Simulation summary

Task: estimate the r2SCAN+D4 result for K$_4$HClBr$_2$ (space group P2/m, monoclinic).
Answer: E$_{form}$ -1.7 eV/atom

Task: estimate the DFT (r2SCAN) result for Ta4WRu3 (space group I4/mmm).
Answer: E$_{form}$ -0.3 eV/atom

Task: estimate the r2SCAN+rVV10 result for BaIn2P2 (space group P63/mmc).
Answer: E$_{form}$ -0.8 eV/atom

Task: estimate the r2SCAN+U+rVV10 result for InCrBr$_4$ (space group Cccm, orthorhombic).
Answer: E$_{form}$ -0.8 eV/atom

Q: What does OFR2 give for ZrPd$_2$PtSi$_4$ (space group Pm, monoclinic) (remark: doubtful: it includes the strain energy of another functional's geometry)?
A: The E$_{form}$ is -0.5 eV/atom.

Task: estimate the DFT (r2SCAN) result for Ir$_2$B (space group P6$_3$/mmc, hexagonal).
Answer: E$_{form}$ -0.2 eV/atom

Task: estimate the DFT (r2SCAN) result for NaAmO2(CO3) (space group P63/mmc).
Answer: E$_{form}$ -2.1 eV/atom

Q: What does DFT (r2SCAN) give for Mg2Rh5CuSi2 (space group P4/mbm)?
A: The E$_{form}$ is -0.6 eV/atom.